At the HSE06+D3(BJ) level, Ga(Te)^{0} in ordered In0.5Ga0.5S0.75Te0.25 (P3m1, #156) (32-site supercell) shows a calculated gap between filled and empty levels of 0.000 eV.